Calculations on SrIrGe$_{2}$ (R$\bar{3}$m) with DFT-PBEsol yield an elastic tensor component C$_{13}$ of 50.09 GPa, an elastic tensor component C$_{33}$ of 91.80 GPa, an elastic tensor component C$_{44}$ of 45.61 GPa, a VRH Poisson's ratio of 0.326, a speed of sound (longitudinal, polycrystalline) of 3.901 km s⁻¹ and a transverse elastic wave velocity in the polycrystal of 1.981 km s⁻¹.
With r2SCAN+rVV10, we obtain for NiCo$_{2}$MnNb$_{2}$O$_{9}$ (P$\bar{3}$) a V/N of 10.7 Å³ per atom.